Computed values

Task: estimate the r²SCAN result for Hf2RhAu [C2/m].
Answer: average atomic basin volume of hafnium from Bader analysis 13.9 Å^3, average atomic basin volume of rhodium from Bader analysis 22.3 Å^3 and average atomic basin volume of gold from Bader analysis 25.0 Å^3

Task: estimate the HLE16 result for CdHg2Zn2S5 [R3m] (on the lattice of CdHg2Zn2Se5).
Answer: calculated minimum vertical band gap 1.188 eV

Task: estimate the HSE result for PaHSe [P-6m2].
Answer: calculated electronic band gap 0.00 eV

Task: estimate the r²SCAN result for Ti3B3N [Cmcm] (remark: metallic, and in good metals electrons carry most of the heat).
Answer: κ_e (Wiedemann–Franz, 300 K) 20 W/m-K, bulk/shear modulus ratio 1.29, longitudinal sound velocity v_L 10.3 km s⁻¹, S-wave velocity V_S 6.35 km s⁻¹, mean sound velocity v_m 7.01 km s⁻¹, θ_D 988 K and minimum lattice thermal conductivity κ_min 2.9 W/m-K

Q: What does r²SCAN+rVV10 give for SrCaCdP2 [Cmc2_1]?
A: The magnitude of e²qQ/h at the Ca site is 1.34 MHz, the Ca NQR frequency ν_NQR (highest line) is 0.285 MHz, the V_zz(Cd) is 6.86 ×10²¹ V/m² and the EFG asymmetry parameter η at the Cd site is 0.49.

Q: What does r²SCAN give for ScPt2Si [Cmcm]?
A: The single-axis rms displacement u_rms (Sc, 0 K) is 0.045 Å, the single-axis rms displacement u_rms (Pt, 0 K) is 0.031 Å and the single-axis rms displacement u_rms (Si, 0 K) is 0.045 Å.

Task: estimate the r²SCAN+U result for Na2CoCl6 [P21/c].
Answer: μ_0M_s 0.058 T

Q: What does r²SCAN+U+rVV10 give for ScCrCl6 [C2]?
A: The E above hull is 9 meV atom⁻¹ and the theoretical density is 2.69 g/cm³.

Task: estimate the PET-OMat-S (machine-learned potential) result for GdCo2Ge2 [I4/mmm] (same cell size and shape as NpCo2Ge2) (remark: without LO-TO splitting).
Answer: highest phonon wavenumber at q = 0 (without LO–TO splitting) 291 1/cm

Task: estimate the r²SCAN result for Cr5GeB2 [I4/mcm].
Answer: bulk modulus K 155 GPa

Q: What does GGA-PBEsol give for Y2BiO2 [I4/mmm]?
A: The min. optical phonon freq. at Γ (imag. as negative) is 62.16 1/cm.

Task: estimate the r²SCAN result for pyrite FeS2 [Pa-3] (temp. 300 K).
Answer: third- to second-order force ratio F_3/F_2 in percent at classical thermal displacements 10, percentage contribution of four-phonon processes to the scattering of heat-carrying phonons 6 and Wigner coherence term as a percentage of total κ_L 1

Task: estimate the r²SCAN result for AgGaO2 [I-42d].
Answer: single-axis rms displacement u_rms (Ag, 0 K) 0.054 Å, single-axis rms displacement u_rms (Ga, 0 K) 0.040 Å and single-axis rms displacement u_rms (O, 0 K) 0.060 Å

Q: What does r²SCAN + spin-orbit coupling give for W2Cr3Mn [R-3m]?
A: The tungsten orbital moment m_orb for S ∥ a is -0.015 Bohr magnetons and the manganese orbital moment m_orb for S ∥ a is 0.035 Bohr magnetons.

Task: estimate the HSE result for MgZnSiO4 [Imma].
Answer: calculated minimum vertical band gap 4.946 eV

Task: estimate the r²SCAN result for ErCd2 [P6/mmm].
Answer: absorption cross section per particle volume (C_abs/V) for a small sphere immersed in water, 400 to 700 nm 22 μm²/μm³ and absorption cross section per particle volume (C_abs/V) for a small sphere immersed in water, 700 to 1350 nm 6.4 μm²/μm³